r2SCAN+rVV10 run on SnAlCuSe₄ (I4̄) finished: rms thermal displacement of Se atoms parallel to c at 298 K = 0.109 angstrom, Se RMS displacement ⊥ c at 298 K = 0.104 angstrom
r2SCAN, against HSE06's band edges run on Cd₂GeAs₄ (Pnma), interstitial nitrogen atom finished: acceptor ionisation energy (E_A − E_V) = 0.34 eV, depth of the defect's deepest level from the nearer band edge = 0.32 eV
r2SCAN+SOC run on AuAg₂Pt₃Mg₆Ba₃ (Fmm2), -1.5% biaxial strain in the (010) plane (remark: doubtful: the average over energy may be far from the value at the Fermi level itself, and can even change the other way) finished: average DOS within approximately ±0.4 eV of the Fermi level = 0.422 states/eV per atom
r2SCAN+SOC run on ordered Mg₀.₇₅Cd₀.₂₅Te (P4̄m2), p-type carriers finished: thermopower S with 1e+18 carriers/cm³ at 300 K = 526 μV/K, thermopower S with 1e+19 carriers/cm³ at 300 K = 331 μV/K, thermopower S with 1e+20 carriers/cm³ at 300 K = 152 μV/K, thermopower S with 1e+21 carriers/cm³ at 300 K = 44 μV/K